DFT results

At the PBEsol+D3(BJ) level, HgGaAlS3Se in P1 shows a volume of the unit cell (7 atoms) of 152.7 Å³. At the r2SCAN level, ScTaRu2 in Fm-3m shows a unit cell volume of 253.4 Å³ and a number of atoms in the cell of 16. According to r2SCAN, AcBeZrN3 in P2_1/m has a cell volume (Z = 2) of 164.3 Å³ and a volume per atom of 13.69 Å³. According to r2SCAN, 3R-AgFeO2 has a conventional cell volume (hexagonal axes) of 148.4 Å³ and a number of atoms in the cell of 12. According to PET-OMat-S (machine-learned potential), CdCrSe2 in R3m has a unit cell volume (hexagonal axes) of 324.2 Å³, a number of formula units Z of 3 and a volume per atom of 27.02 Å³. At the PET-OMAD-S (machine-learned potential) level, ZrTiSe4 in P-4m2 shows a unit cell volume of 132.1 Å³ and a number of formula units Z of 1. At the r²SCAN+rVV10 level, PbGePo2 in R3m shows a unit cell volume (hexagonal axes) of 392.2 Å³ and a number of atoms in the cell of 12. According to GFN1-xTB (tight binding), ordered Ga0.2Al0.8P in I-4 has a volume of the conventional unit cell (20 atoms) of 432.3 Å³.